Calculated properties

Within r2SCAN+rVV10, CsCeSnSe₃ (P2₁/m, #11) is found to have a μ0M of 0.054 T.
Within r2SCAN+rVV10, K3CeNp2S6 (C2/m) is found to have a μ0M of 0.32 T.
Within r2SCAN meta-GGA, VNi₃Pt₆ (P2₁/m, #11) is found to have a μ0M of 0.22 T and an electron spin polarisation at εF of -51 %.
Within r2SCAN+rVV10, Ba₆IrSb₂ (P2₁/c, #14) is found to have a μ0M of 0.029 T and an electron spin polarisation at εF of 88 %.
KLiRhF₆ (P312, #149) was studied in r2SCAN meta-GGA, where its μ0M equals 0.086 T.
Within r2SCAN meta-GGA, Rb₃ZrF₈ (I4̄2m, #121) is found to have a μ0M of 0.054 T and an electron spin polarisation at εF of -100 %.
CuCr₂S₄ (Pnma, #62) was studied in r2SCAN meta-GGA, where its μ0M equals 0.49 T and its electron spin polarisation at εF equals 96 %. In experiments on CuCr2S4 (spinel, Fd-3m), the saturation moment per atom is 0.71 μB (approximate value).
Within r2SCAN meta-GGA, Ti₆Co₇Ga₁₆ (I4/mmm, #139) is found to have a μ0M of 0.072 T and an electron spin polarisation at εF of -60 %.